- Cu₆OF₁₁ (P1): r2SCAN unit cell volume 201.1 Å³, number of atoms in the cell 18
- Sr2NbZrO6 (P4/mmm): PBE unit cell volume (10 atoms) 139.5 Å³
- ZrTaB₄ (Immm): MS-B86bl unit cell volume 115.9 Å³, number of atoms in the cell 12, volume per atom 9.657 Å³
- Cd₂TeS (Cm): PBEsol unit cell volume 699.5 Å³, number of formula units Z 6
- Be2Ge2PSbAs2 (C2): r2SCAN+rVV10 unit cell volume 325.6 Å³, number of formula units Z 2, volume per atom 20.35 Å³
- BaAgP (Cmcm): r2SCAN+rVV10 unit cell volume (12 atoms) 325.8 Å³
- NbMnIn (P6₃/mmc): LDA unit cell volume (Z = 2) 95.49 Å³
- ZrCu₄Ag (F4̄3m): r2SCAN unit cell volume (24 atoms) 333.6 Å³
- Ti5Mn4Cu (P4/mmm): r2SCAN unit cell volume 137.3 Å³, number of atoms in the cell 10
- Nb₂C (P3̄m1): BLYP unit cell volume (Z = 1) 44.50 Å³
- AcOI (P4/nmm): PBE unit cell volume 191.2 Å³, number of atoms in the cell 6
- Li₂HfWO₆ (C2): PET-OMat-S (machine-learned potential) unit cell volume 252.8 Å³, number of atoms in the cell 20
- CsK₃S₂ (P4̄m2): PBEsol unit cell volume (6 atoms) 213.0 Å³
- Pd₂Ag (I4/mmm): PBEsol unit cell volume (6 atoms) 91.00 Å³, volume per atom 15.17 Å³
- Rb₄KNaBi₂ (P6̄m2): r2SCAN unit cell volume 372.4 Å³, number of formula units Z 1, volume per atom 46.55 Å³
- InAl₃As₄ (I4̄2m): r2SCAN+rVV10 unit cell volume (16 atoms) 382.6 Å³
- FeMn (Pm-3m): MEAM (force field) unit cell volume 24.03 Å³, number of atoms in the cell 2, volume per atom 12.01 Å³
- Mg2Dy (P63/mmc): PBEsol unit cell volume 151.9 Å³, number of formula units Z 2
- LiNb2Se4 (P-3m1): r2SCAN+D4 unit cell volume (7 atoms) 138.9 Å³
- LaAgZn₂Al (Imm2): r2SCAN unit cell volume 205.2 Å³, number of formula units Z 2
- CsSnSb (P63mc): r2SCAN unit cell volume 251.0 Å³, number of atoms in the cell 6, volume per atom 41.83 Å³
- TlFe2AuCl8 (P-1): r2SCAN+U+rVV10 unit cell volume (12 atoms) 322.3 Å³
- Dy2CuAu (Fm-3m): PBEsol unit cell volume (Z = 4) 341.9 Å³
- CdPaF₆ (Fm3̄m): r2SCAN unit cell volume (Z = 4) 691.5 Å³